* Sc4CaSi3O13 [P6_3]: r²SCAN density ρ 3.63 g/cm^3, E_compound − E_competing phases 78 meV atom⁻¹, energy of cohesion 6.73 eV per atom